cubic magnesium oxide (Fm-3m, cubic), Ga substitutional on Mg adjacent to a Na substitutional on Mg by hybrid DFT (HSE06) => binding energy E_b for Ga(Mg)^{•} + Na(Mg)′ ⇌ (Ga(Mg)–Na(Mg))^{×} (positive if bound) 0.45 eV, binding energy E_b for Ga(Mg)′ + Na(Mg)′ ⇌ (Ga(Mg)–Na(Mg))′′ (positive if bound) -0.29 eV
monoclinic Ca2GaNbO6 (C2/m, monoclinic), holes by HSE06 + SOC => 900 K Seebeck coefficient when doped to 1e+18 carriers per cubic centimeter 805 uV/K, 900 K Seebeck coefficient when doped to 1e+19 carriers per cubic centimeter 607 uV/K, 900 K Seebeck coefficient when doped to 1e+20 carriers per cubic centimeter 410 uV/K, 900 K Seebeck coefficient when doped to 1e+21 carriers per cubic centimeter 227 uV/K
ThCr2Si2-type CeNi2As2 by DFT (r2SCAN) => occupied As 4s band centre relative to E_F -12.11 eV, 4p-projected electron count per As site in the occupied bands 3.6, occupied As 4p band centre relative to E_F -4.47 eV
alpha-NH4B5O6(OH)4·2H2O by r²SCAN+rVV10 => mean atoms-in-molecules (AIM) charge on N -1.17 e, mean atoms-in-molecules (AIM) charge on H 0.60 e, mean atoms-in-molecules (AIM) charge on B 2.43 e, mean atoms-in-molecules (AIM) charge on O -1.51 e
CeZnSbO (P4/nmm), at 300 K by DFT (r2SCAN) => κ_L 2.4 W m⁻¹ K⁻¹, lattice thermal conductivity without isotope scattering 2.4 W m⁻¹ K⁻¹, κ_ph with boundary scattering for 100 nm grains 1.9 W m⁻¹ K⁻¹, phonon thermal diffusivity 1.3 mm²/s, constant-volume volumetric heat capacity ρc_v 1.85 MJ/(m³ K), heat-capacity-weighted anharmonic phonon linewidth as a percentage of frequency 3.9
tetragonal Ho4NiB14 (P4/mnc, tetragonal) by DFT (r2SCAN) => mean atoms-in-molecules (AIM) charge on Ho 1.71 e, mean atoms-in-molecules (AIM) charge on Ni -0.09 e, mean atoms-in-molecules (AIM) charge on B -0.48 e
rhombohedral Sr2Pd6SnB (R-3m, rhombohedral), 119Sn Mössbauer spectrum by DFT (r2SCAN) => Sn isomer shift δ (vs. CaSnO3 or SnO2) 1.64 mm/s, tin quadrupole splitting Δ 1.89 mm/s, electric field gradient V_zz at Sn -22.8 ×10²¹ V/m², electric field gradient asymmetry η at the tin nucleus 0.00
orthorhombic BiAuO3 (Pbcm, orthorhombic) by DFT (r2SCAN) => elastic tensor component C11 80.8 GPa, elastic tensor component C12 65.8 GPa, elastic tensor component C13 73.2 GPa, elastic tensor component C22 135 GPa, elastic tensor component C23 77.3 GPa, elastic tensor component C33 251 GPa